Simulation summary

As measured, CoPt (tetragonal, P4/mmm) has a saturation moment per atom of 1.18 μB. Calculations on CoPt [P4/nmm] with PBEsol+SOC yield a total magnetic moment per atom of 1.0 Bohr magnetons per atom. Calculations on SrGa [#63] with r2SCAN yield a CIE 1976 lightness of 72, a redness (a*) of -3, a CIELAB b* of 3 and a C*$_{ab}$ of 4.